First-principles data

According to r²SCAN, AlInO6Te (P-31c) has a conduction-band effective mass of 0.31 m₀.
According to r²SCAN, In4La (Cmmm) has a mean atomic volume of 27 Å^3/atom.